First-principles data

AlCu2Mo (space group P6_3/mmc) by SevenNet-0 (machine-learned potential) -> unit cell volume (8 atoms) 111.9 Å³
CuLi2Sb (space group F-43m) by r2SCAN+rVV10 -> unit cell volume (Z = 4) 246.7 Å³
HgSe24Sn12 (space group R-3) by DFT (PBEsol) -> unit cell volume (hexagonal axes, 111 atoms) 2960 Å³
CGeSi4 (space group P3m1) by DFT (PBE) -> unit cell volume 106.2 Å³, number of atoms in the cell 6
MnGeI4 (space group C2/m) by r2SCAN+rVV10 -> unit cell volume 414.2 Å³, number of formula units Z 2
Ag2S6SnV3 (space group P-62m) by r2SCAN meta-GGA -> unit cell volume 212.4 Å³, number of atoms in the cell 12, volume per atom 17.70 Å³
t-Se by DFT (PBE) -> unit cell volume 89.49 Å³, number of atoms in the cell 3
CaN6Ti4 (space group Cmcm) by HSE06 hybrid DFT -> unit cell volume (Z = 4) 461.1 Å³